First-principles data

MgMnO4Sn (Imma, No. 74), T/K = 300 | r2SCAN+U | ω at 50% κ_ph accumulation (100 nm grains): 89 cm^-1 | ω at 90% κ_ph accumulation (100 nm grains): 253 cm^-1
AlPt2SbZr2 (I-42d, No. 122), T/K = 600 | DFT-r2SCAN | ω at 50% κ_ph accumulation (100 nm grains): 65 cm^-1 | ω at 90% κ_ph accumulation (100 nm grains): 124 cm^-1
Sr2MnHfSe5 (Cmc21), at 600 K | r2SCAN+rVV10 | ω at 50% κ_ph accumulation (100 nm grains): 38 cm^-1 | ω at 90% κ_ph accumulation (100 nm grains): 113 cm^-1
zinc selenide (R3m, No. 160), T/K = 300 | DFT-r2SCAN | ω at 50% κ_ph accumulation (100 nm grains): 67 cm^-1 | ω at 90% κ_ph accumulation (100 nm grains): 126 cm^-1
GaO6RhZn3 (R3m, No. 160), T/K = 600 | DFT-r2SCAN | ω at 50% κ_ph accumulation (100 nm grains): 110 cm^-1 | ω at 90% κ_ph accumulation (100 nm grains): 223 cm^-1
lithium orthoborate (P2_1/c, No. 14), T/K = 300 | DFT-r2SCAN | ω at 50% κ_ph accumulation (100 nm grains): 104 cm^-1 | ω at 90% κ_ph accumulation (100 nm grains): 253 cm^-1
BaCaGe (P4/nmm), at 600 K | DFT-r2SCAN | ω at 50% κ_ph accumulation (100 nm grains): 67 cm^-1 | ω at 90% κ_ph accumulation (100 nm grains): 184 cm^-1
AgFe2GaTe4 (I-42m, No. 121), T/K = 300 | r2SCAN+rVV10 | ω at 50% κ_ph accumulation (100 nm grains): 38 cm^-1 | ω at 90% κ_ph accumulation (100 nm grains): 98 cm^-1